First-principles data

We ran r²SCAN on HfZrRuIr (F-43m) and found that its absorption cross section per unit volume of a small sphere in water from 400 to 700 nm is 12 μm²/μm³ and its absorption cross section per unit volume of a small sphere in water from 700 to 1350 nm is 7.8 μm²/μm³.
We ran DD-RSH-CAM on Li on Mg's site in corundum-type Mg4Ta2O9 (P-3c1) (site 4d at 1/3 2/3 0.31) and found that its zero-phonon energy for electron capture at a centre of charge 0 is 5.68 eV, its Franck-Condon shift dFC for capture of an electron by a center of charge 0 is 1.87 eV, its ⟨ħω⟩ (e⁻ capture, initial q = 0) is 60 meV, its lower bound to the Huang-Rhys S factor for electron capture at a centre in charge state 0 is 31.4, its classical energy barrier to non-radiative electron capture by the defect in charge state 0 is 1.94 eV and its peak photon energy emitted if electron capture by the 0 charge state is radiative is 3.81 eV.
When rhombohedral Na3Ho3HfS8 (No. 166) is calculated with r²SCAN, the electron mass m* in the basal (ab) plane is 0.51 m_e and the electron effective mass along c is 1.8 m_e.
We ran GGA-PBEsol on tetragonal AgAl3In2Se8 (No. 81) and found that its effective mass of electrons is 0.15 m_e.
We ran r2SCAN+SOC on holes in the valence band of tetragonal PrTeCl (No. 129) (remark: The undoped crystal's own electrons and holes change the coefficient by 10 μV/K or more up to 10¹⁸ per cm³ at 600 K and up to 10¹⁹ at 900 K, and the second set's often at heavier doping and lower temperature too. Those values hang on the gap, and on giving electrons and holes the same relaxation time. r2SCAN usually makes a gap too narrow. In the DFT code and without spin-orbit coupling, HSE06 gives these bands a gap of 1.01 eV) and found that its thermopower at 600 K for a doping level of 1e+18 cm⁻³ is 396 μV K⁻¹, its thermopower at 600 K for a doping level of 1e+19 cm⁻³ is 323 μV K⁻¹, its thermopower at 600 K for a doping level of 1e+20 cm⁻³ is 158 μV K⁻¹ and its thermopower at 600 K for a doping level of 1e+21 cm⁻³ is 50 μV K⁻¹.
When amorphous Si24Ag20S56 is calculated with r2SCAN+rVV10 (remark: a learned potential made the glass), the dens. is 3.47 g/cm^3.
We ran r²SCAN on Sc2(SeO3)3 (P63/m) (at 300 K) and found that its isochoric heat capacity per unit volume is 1.97 MJ/(m³ K).
We ran r2SCAN+rVV10 on rhombohedral CuPS3 (No. 148) and found that its plasma frequency is 1.41 eV, its √⟨v_F²⟩ is 1.98 ×10⁵ m/s, its ρ0 × λ is 53.1 ×10⁻¹⁶ Ω m², its ħω_p,min is 0.66 eV, its highest plasma frequency ωp in any direction is 1.66 eV and its resistivity–mean free path product along the best axis is 38.7 ×10⁻¹⁶ Ω m².
When La2Mg3Pd2Al (Cm) is calculated with r²SCAN, the bulk elastic modulus is 62 GPa.
When cubic Laves phase SrIr2(1 1 1) surface (terminated by Sr over 3 Ir) is calculated with r²SCAN, the electron work function is 1.61 eV.
When holes in ZnSnAsP (Cc) is calculated with HSE06+SOC, the thermopower at 900 K for a doping level of 1e+18 cm⁻³ is 632 μV K⁻¹, the thermopower at 900 K for a doping level of 1e+19 cm⁻³ is 436 μV K⁻¹, the thermopower at 900 K for a doping level of 1e+20 cm⁻³ is 252 μV K⁻¹ and the thermopower at 900 K for a doping level of 1e+21 cm⁻³ is 108 μV K⁻¹.
We ran HSE06+SOC on trigonal HfSeS (No. 156) and found that its thermoelectric power of the undoped crystal at 900 K with density-of-states scattering is 545 μV K⁻¹.
When a substitutional C impurity at the O site neighboring a substitutional Zr impurity at the Si site in quartz (silicon dioxide) (No. 154) is calculated with HSE (remark: C_O–Zr_Si(+4) has rearranged away from the named sites; C_O–Zr_Si(+4) may not be converged; the host may rearrange around C_O–Zr_Si(+4); a lower state of C_O–Zr_Si(+4) may be missing), the complex binding energy (EF at the VBM, positive means attraction) is 2.63 eV.
We ran HSE on phosphorus replacing silicon at the interface between TiSi(010) and Si(110) (1.59×10¹⁴ per cm²) (remark: an idealized interface; the same calculation in r2SCAN failed its lab check) and found that its electron barrier height is 0.40 eV and its p-type Schottky barrier height is 0.75 eV.
When orthorhombic Ca3O2(AsO4) (No. 36) is calculated with r²SCAN, the theoretical Eg is 1.38 eV.
When orthorhombic Au2Zn (No. 71) is calculated with r²SCAN, the partial DOS of Au 5d states at EF per eV and Au atom is 0.063 and the partial DOS of Zn 3d states at EF per eV and Zn atom is 0.006.
When K4PbPu3O12 (R-3) is calculated with r2SCAN+U, the 6d orbital population per Pu atom (occupied states) is 1.6, the band center ε_6d − E_VBM of occupied Pu states is -3.46 eV, the 5f orbital population per Pu atom (occupied states) is 4.7, the band center ε_5f − E_VBM of occupied Pu states is -1.99 eV, the 2p orbital population per O atom (occupied states) is 4.6 and the band center ε_2p − E_VBM of occupied O states is -2.54 eV.
When a substitutional F impurity at the N site in rock-salt chromium mononitride (1 in 16) is calculated with GGA-PBEsol (remark: not the ground state; doubtful), the net spin magnetization integrated over the cell is 29 μB and the largest atomic spin magnetic moment is 2.090 μB.
When orthorhombic ordered Cs0.75Na0.25Ge (No. 63) is calculated with r²SCAN, the a-axis hole effective mass is 0.99 m_e, the hole effective mass along the b axis is 5.0 m_e and the hole effective mass along the c axis is 6.6 m_e.
We ran r²SCAN on triclinic Bi3In4S10 (No. 2) and found that its effective mass of electrons is 0.42 m_e.
When conduction-band electrons in CsCl-type rubidium bromide is calculated with r2SCAN+SOC, the thermopower at 900 K for a doping level of 1e+18 cm⁻³ is -493 μV K⁻¹, the thermopower at 900 K for a doping level of 1e+19 cm⁻³ is -298 μV K⁻¹ and the thermopower at 900 K for a doping level of 1e+20 cm⁻³ is -125 μV K⁻¹.
When monoclinic ZnVTeO6 (No. 15) is calculated with r²SCAN, the electron mass parallel to the a-axis is 1.1 m_e, the electron effective mass along b is 7.3 m_e and the me* (⊥ ab) is 43 m_e.
We ran r2SCAN+SOC on conduction-band electrons in triclinic Ca4TiN4 (No. 2) and found that its thermopower at 300 K for a doping level of 1e+18 cm⁻³ is -423 μV K⁻¹, its thermopower at 300 K for a doping level of 1e+19 cm⁻³ is -231 μV K⁻¹, its thermopower at 300 K for a doping level of 1e+20 cm⁻³ is -81 μV K⁻¹ and its thermopower at 300 K for a doping level of 1e+21 cm⁻³ is -35 μV K⁻¹.
When Ra2LuPuO6 (Fm-3m) is calculated with r²SCAN, the Pu spin moment magnitude (with SOC) is 2.55 μB.
We ran r2SCAN+rVV10 on R-3 ZnPdF6(0001) on R-3 NiTiO3(0001) and found that its work of separation W_sep is 1.64 J/m^2, its closest atomic contact across the interface is 2.03 Å and its interface dipole potential is 3.30 eV.
We ran r2SCAN shifted to the HSE06 gap on monoclinic K3Li2ZnF8 (No. 12) and found that its RI (long-wavelength limit) is 1.46, its optical permittivity ε_opt is 2.12, its real part of the complex refractive index at 589 nm is 1.53, its birefringence in the long-wavelength limit is 0.199, its birefringence at 589 nm is 0.372 and its photon energy at which the direct absorption coefficient reaches 1 μm⁻¹ is 2.59 eV.
When Sc3Zn2Al3 (Cmcm) is calculated with r²SCAN, the heat of formation is -0.44 eV/atom.
When tetragonal Cu2ZnTiS4 (No. 121) is calculated with HSE06+SOC, the intrinsic Seebeck coefficient along the a axis at 900 K is -246 μV K⁻¹ and the Seebeck coefficient Sc of the undoped material at 900 K is 63 μV K⁻¹.
We ran r²SCAN on orthorhombic PtZnAl2 (No. 63) and found that its bulk elastic modulus is 105 GPa.
We ran MACE-MPA-0 (machine-learned potential) on Ru5PtAl6 (C2/m) and found that its bulk elastic modulus is 215 GPa.
We ran r2SCAN+rVV10 on I41/amd Mg2NF(001) on Fm-3m PbS(100) and found that its work of separation W_sep is 0.96 J/m^2, its closest atomic contact across the interface is 2.64 Å and its interface dipole potential is -0.69 eV.
We ran r²SCAN on monoclinic Bi3CuO6 (No. 10) and found that its Vzz(Cu) is -10.3 ×10²¹ V/m², its electric field gradient asymmetry η at the copper nucleus is 0.02, its absolute value of the nuclear quadrupole coupling constant of copper is 55.1 MHz and its highest Cu NQR frequency is 27.5 MHz.